{"formula": "Ag2InAlO4", "sg": "P-3m1", "case": "Sn_In defect", "xc": "HSE06", "transition level above valence band (+1/0) [eV]": 1.99, "transition level below conduction band (+1/0) [eV]": 0.06}
{"formula": "AgBS2", "sg": "R3c", "case": "S_B defect", "xc": "r²SCAN with HSE06 band edges", "transition level above valence band (0/-1) [eV]": 1.27, "transition level below conduction band (0/-1) [eV]": 1.77}